Simulation summary

## Eu2HF3 [P4/nmm]
r2SCAN meta-GGA results
heat of formation: -3.23 eV atom⁻¹

## Zr2HfCN2 [I4/mmm]
vdW-DF-cx results
heat of formation: -1.86 eV atom⁻¹

## YSbBr3Cl3 [R3]
HSE06+D3 results
heat of formation: -1.55 eV atom⁻¹

## TiMnFe [Cmcm], non-spin-polarized
r2SCAN meta-GGA results
heat of formation: 0.07 eV atom⁻¹

## Ca2TaVO6 [P2_1/c]
GGA-PBE results
heat of formation: -2.87 eV atom⁻¹

## Si2P2S [Cc]
HSEsol results
heat of formation: -0.31 eV atom⁻¹

## RbCH4(HF2) [Imm2]
r²SCAN+D3 results
heat of formation: -1.19 eV atom⁻¹

## As5N2S8Cl5 [P1]
r²SCAN+D4 results
heat of formation: -0.17 eV atom⁻¹

## Lu2WO3F6 [P3c1]
r2SCAN meta-GGA results
heat of formation: -3.62 eV atom⁻¹

## Tb3ScS6 [R3]
r2SCAN meta-GGA results
heat of formation: -2.33 eV atom⁻¹

## CsNaMn2As2 [P4mm]
r²SCAN+rVV10 results
heat of formation: -0.65 eV atom⁻¹

## V3B4 [Immm]
r2SCAN meta-GGA results
heat of formation: -0.88 eV atom⁻¹
experimental value: formation enthalpy = -486.6 kJ/mol (298 K)